DFT results

NiRh4In5 (P4/mmm)
functional: r²SCAN
Ni 3d contribution to N(EF) in states per eV per Ni atom: 0.61
Rh 4d contribution to N(EF) in states per eV per Rh atom: 0.48
In 5s contribution to N(EF) in states per eV per In atom: 0.023
In 5p contribution to N(EF) in states per eV per In atom: 0.19

InGaSn2 (P4/mmm)
functional: r²SCAN
In 5s contribution to N(EF) in states per eV per In atom: 0.15
In 5p contribution to N(EF) in states per eV per In atom: 0.23
Ga 4s contribution to N(EF) in states per eV per Ga atom: 0.14
Ga 4p contribution to N(EF) in states per eV per Ga atom: 0.26
Sn 5s contribution to N(EF) in states per eV per Sn atom: 0.085
Sn 5p contribution to N(EF) in states per eV per Sn atom: 0.44

beta-PdZn (P4/mmm)
functional: r²SCAN
Pd 4d contribution to N(EF) in states per eV per Pd atom: 0.17
Zn 3d contribution to N(EF) in states per eV per Zn atom: 0.007

VFeRuSi (F-43m)
functional: r²SCAN
V 3d contribution to N(EF) in states per eV per V atom: 0.77
Fe 3d contribution to N(EF) in states per eV per Fe atom: 0.58
Ru 4d contribution to N(EF) in states per eV per Ru atom: 0.39
Si 3p contribution to N(EF) in states per eV per Si atom: 0.16

Pd3GeBi2 (Cmc21)
functional: r²SCAN
Pd 4d contribution to N(EF) in states per eV per Pd atom: 0.19
Ge 4s contribution to N(EF) in states per eV per Ge atom: 0.083
Ge 4p contribution to N(EF) in states per eV per Ge atom: 0.25
Bi 6s contribution to N(EF) in states per eV per Bi atom: 0.037
Bi 6p contribution to N(EF) in states per eV per Bi atom: 0.38

Rh2Ir3Pt2 (Cmmm)
functional: r²SCAN
Rh 4d contribution to N(EF) in states per eV per Rh atom: 1.47
Ir 5d contribution to N(EF) in states per eV per Ir atom: 0.99
Pt 5d contribution to N(EF) in states per eV per Pt atom: 0.82

Zr4PN2S (P-6m2)
functional: r²SCAN
Zr 4d contribution to N(EF) in states per eV per Zr atom: 0.68
P 3p contribution to N(EF) in states per eV per P atom: 0.093
N 2p contribution to N(EF) in states per eV per N atom: 0.069
S 3p contribution to N(EF) in states per eV per S atom: 0.081

Pb6Se5 (C2/m)
functional: r²SCAN+rVV10
Pb 6s contribution to N(EF) in states per eV per Pb atom: 0.008
Pb 6p contribution to N(EF) in states per eV per Pb atom: 0.10
Se 4p contribution to N(EF) in states per eV per Se atom: 0.027

Ca2TiNbN4 (P2/m)
functional: r²SCAN
Ca 3d contribution to N(EF) in states per eV per Ca atom: 0.14
Ti 3d contribution to N(EF) in states per eV per Ti atom: 0.56
Nb 4d contribution to N(EF) in states per eV per Nb atom: 0.65
N 2p contribution to N(EF) in states per eV per N atom: 0.095

La2C2Cl (C2/c)
functional: r²SCAN
La 5d contribution to N(EF) in states per eV per La atom: 0.31
La 4f contribution to N(EF) in states per eV per La atom: 0.072
C 2p contribution to N(EF) in states per eV per C atom: 0.21
Cl 3p contribution to N(EF) in states per eV per Cl atom: 0.011

Y4Ni3Ga16 (P4/mmm)
functional: r²SCAN
Y 4d contribution to N(EF) in states per eV per Y atom: 0.32
Ni 3d contribution to N(EF) in states per eV per Ni atom: 0.41
Ga 4s contribution to N(EF) in states per eV per Ga atom: 0.079
Ga 4p contribution to N(EF) in states per eV per Ga atom: 0.17

Sr2CuGe2 (C2/m)
functional: r²SCAN
Sr 4d contribution to N(EF) in states per eV per Sr atom: 0.42
Cu 3d contribution to N(EF) in states per eV per Cu atom: 0.16
Ge 4s contribution to N(EF) in states per eV per Ge atom: 0.010
Ge 4p contribution to N(EF) in states per eV per Ge atom: 0.66

Mg14NbZn (P-6m2)
functional: r²SCAN
Nb 4d contribution to N(EF) in states per eV per Nb atom: 1.54
Zn 3d contribution to N(EF) in states per eV per Zn atom: 0.004

Pd9Pt2Sb (P4/mmm)
functional: r²SCAN
Pd 4d contribution to N(EF) in states per eV per Pd atom: 0.93
Pt 5d contribution to N(EF) in states per eV per Pt atom: 1.34
Sb 5s contribution to N(EF) in states per eV per Sb atom: 0.073
Sb 5p contribution to N(EF) in states per eV per Sb atom: 0.27

Rb4Pa3USe8 (R-3m)
functional: r²SCAN+rVV10
Pa 6d contribution to N(EF) in states per eV per Pa atom: 0.40
Pa 5f contribution to N(EF) in states per eV per Pa atom: 0.96
U 6d contribution to N(EF) in states per eV per U atom: 0.56
U 5f contribution to N(EF) in states per eV per U atom: 0.28
Se 4p contribution to N(EF) in states per eV per Se atom: 0.037

La2Y4Ge3O2 (I4/mmm)
functional: r²SCAN
La 5d contribution to N(EF) in states per eV per La atom: 0.65
La 4f contribution to N(EF) in states per eV per La atom: 0.083
Y 4d contribution to N(EF) in states per eV per Y atom: 0.62
Ge 4s contribution to N(EF) in states per eV per Ge atom: 0.005
Ge 4p contribution to N(EF) in states per eV per Ge atom: 0.18
O 2p contribution to N(EF) in states per eV per O atom: 0.026

LaSc2Cu (P4/mmm)
functional: r²SCAN
La 5d contribution to N(EF) in states per eV per La atom: 1.47
La 4f contribution to N(EF) in states per eV per La atom: 0.17
Sc 3d contribution to N(EF) in states per eV per Sc atom: 1.10
Cu 3d contribution to N(EF) in states per eV per Cu atom: 0.16

K2NaMgF6 (Fm-3m)
functional: r²SCAN
F 2p contribution to N(EF) in states per eV per F atom: 1.34

Ir3Zn4 (P6_3/m)
functional: r²SCAN
Ir 5d contribution to N(EF) in states per eV per Ir atom: 0.69
Zn 3d contribution to N(EF) in states per eV per Zn atom: 0.019

LaY5Se6 (C2/m)
functional: r²SCAN
La 5d contribution to N(EF) in states per eV per La atom: 0.90
La 4f contribution to N(EF) in states per eV per La atom: 0.25
Y 4d contribution to N(EF) in states per eV per Y atom: 0.84
Se 4p contribution to N(EF) in states per eV per Se atom: 0.079

Ba3Sr7Ca2 (Cmmm)
functional: r²SCAN
Ba 5d contribution to N(EF) in states per eV per Ba atom: 0.90
Sr 4d contribution to N(EF) in states per eV per Sr atom: 0.64
Ca 3d contribution to N(EF) in states per eV per Ca atom: 0.52

Ca3Ni7Ga2 (R-3m)
functional: r²SCAN
Ca 3d contribution to N(EF) in states per eV per Ca atom: 0.24
Ni 3d contribution to N(EF) in states per eV per Ni atom: 0.66
Ga 4s contribution to N(EF) in states per eV per Ga atom: 0.056
Ga 4p contribution to N(EF) in states per eV per Ga atom: 0.44

Pd6GeBi2 (Immm)
functional: r²SCAN
Pd 4d contribution to N(EF) in states per eV per Pd atom: 0.19
Ge 4s contribution to N(EF) in states per eV per Ge atom: 0.038
Ge 4p contribution to N(EF) in states per eV per Ge atom: 0.32
Bi 6s contribution to N(EF) in states per eV per Bi atom: 0.052
Bi 6p contribution to N(EF) in states per eV per Bi atom: 0.52

PbTcO4 (P2_1/c)
functional: r²SCAN
Pb 6s contribution to N(EF) in states per eV per Pb atom: 0.009
Pb 6p contribution to N(EF) in states per eV per Pb atom: 0.036
Tc 4d contribution to N(EF) in states per eV per Tc atom: 0.40
O 2p contribution to N(EF) in states per eV per O atom: 0.091